First-principles data

At the r2SCAN+rVV10 level, rhombohedral UOSeBr in R3m shows an other spins edge below the valence band top of 0.16 eV and an other spins edge above the conduction band bottom of 0.55 eV.

According to r2SCAN+U, monoclinic Na2BaPuCl8 in P2/m has an other spins edge below the valence band top of 0.00 eV and an other spins edge above the conduction band bottom of 1.06 eV.

At the r2SCAN+U level, triclinic MnTi3Sb2(PO4)6 in P1 shows an other spins edge below the valence band top of 1.53 eV and an other spins edge above the conduction band bottom of 0.19 eV.

According to r2SCAN+U, triclinic CsGeVF6 in P1 has an other spins edge below the valence band top of 1.83 eV and an other spins edge above the conduction band bottom of 1.20 eV.

At the r2SCAN+U level, triclinic Mn3(P2O7)2 in P-1 shows an other spins edge below the valence band top of 1.61 eV and an other spins edge above the conduction band bottom of 2.26 eV.

At the r2SCAN+U level, triclinic Mo2O2(PO4)(P2O7) in P-1 shows an other spins edge below the valence band top of 1.20 eV and an other spins edge above the conduction band bottom of 0.02 eV.

According to r2SCAN+U, orthorhombic YMnGaO5 in Pbam has an other spins edge below the valence band top of 0.06 eV and an other spins edge above the conduction band bottom of 0.41 eV.

At the r2SCAN+U level, Tl5Ce2Br12 in C2/m shows an other spins edge below the valence band top of 0.68 eV and an other spins edge above the conduction band bottom of 1.51 eV.

At the r2SCAN meta-GGA level, rhombohedral Na4Pu3SbS8 in R-3m shows an other spins edge below the valence band top of 0.86 eV and an other spins edge above the conduction band bottom of 0.50 eV.

At the r2SCAN+U level, trigonal NaMo(SO4)2 in P-3 shows an other spins edge below the valence band top of 1.27 eV and an other spins edge above the conduction band bottom of 0.19 eV.

At the r2SCAN+U level, trigonal SrCaCoF6 in P-31c shows an other spins edge below the valence band top of 0.89 eV and an other spins edge above the conduction band bottom of 0.64 eV.

According to r2SCAN meta-GGA, Ba2SrReO6 in R-3 has an other spins edge below the valence band top of 2.58 eV and an other spins edge above the conduction band bottom of 0.11 eV.